{"formula": "tetragonal Ba₂In₂O₅", "sg": "P4/mmm", "xc": "SevenNet-l3i5 (machine-learned potential)", "remark": "without LO-TO splitting", "ω_max(Γ) [cm^-1]": 651}
{"formula": "monoclinic CaY₂Te₄", "sg": "P2/m", "xc": "r²SCAN+rVV10", "remark": "without LO-TO splitting", "ω_max(Γ) [cm^-1]": 205}
{"formula": "orthorhombic HgCu₂SiS₂Se₂", "sg": "Fmm2", "xc": "PET-OMAD-S (machine-learned potential)", "remark": "without LO-TO splitting", "ω_max(Γ) [cm^-1]": 458}
{"formula": "MgPt3(SO4)6", "sg": "R3", "xc": "r²SCAN", "remark": "without LO-TO splitting", "ω_max(Γ) [cm^-1]": 1307}
{"formula": "tetragonal CuAuSn", "sg": "I4/mmm", "xc": "r²SCAN", "remark": "without LO-TO splitting", "ω_max(Γ) [cm^-1]": 172}
{"formula": "rhombohedral SrThI₆", "sg": "R3̄", "xc": "HSE", "remark": "without LO-TO splitting", "ω_max(Γ) [cm^-1]": 137}
{"formula": "tetragonal Ga₄SiO₄", "sg": "I4̄", "xc": "GGA-PBEsol", "remark": "without LO-TO splitting", "ω_max(Γ) [cm^-1]": 545}
{"formula": "trigonal Se", "sg": "P3121", "xc": "PET-OMat-S+D3(BJ) (machine-learned potential)", "remark": "doubtful: it relaxed to a cell whose proportions differ from the given one's by over 8%; without LO-TO splitting", "ω_max(Γ) [cm^-1]": 207, "lab value": "highest zone-centre phonon = 237 cm⁻¹ (trigonal selenium, single crystal, A1, Raman)"}
{"formula": "rhombohedral ordered In₀.₈₇₅Al₀.₁₂₅P", "sg": "R3m", "xc": "PET-MAD-S 1.6+D3(BJ) (machine-learned potential)", "remark": "without LO-TO splitting", "ω_max(Γ) [cm^-1]": 442}
{"formula": "tetragonal TlGaS₂", "sg": "I4/mcm", "xc": "HSE", "remark": "without LO-TO splitting", "ω_max(Γ) [cm^-1]": 388}
{"formula": "tetragonal PtPdFe₃", "sg": "I4mm", "xc": "EAM (force field)", "remark": "without LO-TO splitting", "ω_max(Γ) [cm^-1]": 284}
{"formula": "SrMgZn2O4", "sg": "Pmn21", "xc": "r²SCAN", "remark": "without LO-TO splitting", "ω_max(Γ) [cm^-1]": 595}